Within r2SCAN+U, monoclinic Ca5MnO6 [C2/m, monoclinic] is found to have a modulus of rigidity of 76 GPa and a Young's modulus E of 189 GPa.
tetragonal Ti4PdZn5 [P4/mmm, tetragonal] was studied in r2SCAN meta-GGA, where its modulus of rigidity equals 45.6 GPa, its Young's modulus E equals 122 GPa, its Poisson's ratio equals 0.34, its density ρ equals 6.88 g/cc, its B equals 124 GPa and its elastic anisotropy (universal index) equals 8.8.
Within r2SCAN meta-GGA, orthorhombic LiCo2Ni5 [Fmm2, orthorhombic] is found to have a modulus of rigidity of 81 GPa and a Young's modulus E of 211 GPa.
cubic Tm2Ni21B6 [Fm-3m, cubic] was studied in r2SCAN meta-GGA, where its modulus of rigidity equals 87.0 GPa, its Young's modulus E equals 231 GPa, its Poisson's ratio equals 0.33, its density ρ equals 9.27 g/cc, its B equals 222 GPa and its elastic anisotropy (universal index) equals 0.02.
tetragonal FeMo2O4 [I41/amd, tetragonal] was studied in r2SCAN+U, where its modulus of rigidity equals 41 GPa and its Young's modulus E equals 113 GPa.
Within r2SCAN+D4, rhombohedral HoSbTe3 [R-3m, rhombohedral] is found to have a modulus of rigidity of 16 GPa and a Young's modulus E of 39 GPa.
tetragonal ZnSb2 [P43212, tetragonal] was studied in r2SCAN+rVV10, where its modulus of rigidity equals 24.4 GPa, its Young's modulus E equals 62.5 GPa, its Poisson's ratio equals 0.28, its density ρ equals 5.58 g/cc, its B equals 46.9 GPa and its elastic anisotropy (universal index) equals 0.31.
orthorhombic ZrPdZn2 [Pmmn, orthorhombic] was studied in r2SCAN meta-GGA, where its modulus of rigidity equals 40.7 GPa, its Young's modulus E equals 110 GPa, its Poisson's ratio equals 0.35, its density ρ equals 8.57 g/cc, its B equals 125 GPa and its elastic anisotropy (universal index) equals 3.1.
rhombohedral RhTi3S6 [R-3, rhombohedral] was studied in r2SCAN meta-GGA, where its modulus of rigidity equals 59.4 GPa, its Young's modulus E equals 145 GPa, its Poisson's ratio equals 0.22, its density ρ equals 4.22 g/cc, its B equals 87.2 GPa and its elastic anisotropy (universal index) equals 0.04.
Within r2SCAN+rVV10, cubic Pr7UN8 [Fm-3m, cubic] is found to have a modulus of rigidity of 98 GPa and a Young's modulus E of 243 GPa.
Within r2SCAN+rVV10, tetragonal barium tritelluride [P-421m, tetragonal] is found to have a modulus of rigidity of 19.9 GPa, a Young's modulus E of 48.7 GPa, a Poisson's ratio of 0.22, a density ρ of 6.16 g/cc, a B of 29.2 GPa and an elastic anisotropy (universal index) of 0.90.
trigonal TiAl4C4 [P-3m1, trigonal] was studied in r2SCAN meta-GGA, where its modulus of rigidity equals 125 GPa and its Young's modulus E equals 306 GPa.
Within r2SCAN meta-GGA, tetragonal Zr2CoRu [P4/mmm, tetragonal] is found to have a modulus of rigidity of 75.0 GPa, a Young's modulus E of 195 GPa, a Poisson's ratio of 0.30, a density ρ of 8.39 g/cc, a B of 161 GPa and an elastic anisotropy (universal index) of 0.17.
Within r2SCAN meta-GGA, orthorhombic ordered MgSe0.8S0.2 [Immm, orthorhombic] is found to have a modulus of rigidity of 48.3 GPa, a Young's modulus E of 117 GPa, a Poisson's ratio of 0.21, a density ρ of 3.92 g/cc, a B of 68.6 GPa and an elastic anisotropy (universal index) of 0.01.
Within r2SCAN meta-GGA, orthorhombic SrLuCuS3 [Cmcm, orthorhombic] is found to have a modulus of rigidity of 24.4 GPa, a Young's modulus E of 65.0 GPa, a Poisson's ratio of 0.33, a density ρ of 5.55 g/cc, a B of 62.6 GPa and an elastic anisotropy (universal index) of 9.7.
NaLi2Sr8Cu2Si4Cl5 [P2/m] was studied in r2SCAN+rVV10, where its modulus of rigidity equals 25 GPa and its Young's modulus E equals 61 GPa.
Within r2SCAN meta-GGA, AgSn2As3 [Cc] is found to have a modulus of rigidity of 23 GPa and a Young's modulus E of 61 GPa.
tetragonal MgZr4Ir5 [P4/mmm, tetragonal] was studied in r2SCAN meta-GGA, where its modulus of rigidity equals 36.1 GPa, its Young's modulus E equals 102 GPa, its Poisson's ratio equals 0.41, its density ρ equals 12.9 g/cc, its B equals 186 GPa and its elastic anisotropy (universal index) equals 19.
Within r2SCAN+rVV10, michenerite (BiPdTe) is found to have a modulus of rigidity of 31.5 GPa, a Young's modulus E of 84.2 GPa, a Poisson's ratio of 0.34, a density ρ of 9.84 g/cc, a B of 85.4 GPa and an elastic anisotropy (universal index) of 0.14. In the lab, it shows a density of 10 g/cm³ (michenerite, calculated from X-ray cell).
Within r2SCAN+rVV10, rhombohedral ordered Sb2Te1.5Se1.5 [R3m, rhombohedral] is found to have a modulus of rigidity of 20 GPa and a Young's modulus E of 51 GPa.
monoclinic Fe2P2O7·2H2O [P21/c, monoclinic] was studied in r2SCAN+U, where its modulus of rigidity equals 32.4 GPa, its Young's modulus E equals 83.1 GPa, its Poisson's ratio equals 0.28, its density ρ equals 3.17 g/cc, its B equals 62.3 GPa and its elastic anisotropy (universal index) equals 0.67.
Within r2SCAN meta-GGA, orthorhombic W2MoCoB3 [Cmcm, orthorhombic] is found to have a modulus of rigidity of 218 GPa, a Young's modulus E of 542 GPa, a Poisson's ratio of 0.24, a density ρ of 12.9 g/cc, a B of 350 GPa and an elastic anisotropy (universal index) of 0.11.
RbTbCdTe3 [Cmcm] was studied in r2SCAN+rVV10, where its modulus of rigidity equals 13.5 GPa, its Young's modulus E equals 33.9 GPa, its Poisson's ratio equals 0.25, its density ρ equals 5.82 g/cc, its B equals 21.1 GPa and its elastic anisotropy (universal index) equals 2.1.
monoclinic ScZrAu2 [Pm, monoclinic] was studied in r2SCAN meta-GGA, where its modulus of rigidity equals 31.9 GPa, its Young's modulus E equals 88.4 GPa, its Poisson's ratio equals 0.38, its density ρ equals 10.9 g/cc, its B equals 124 GPa and its elastic anisotropy (universal index) equals 13.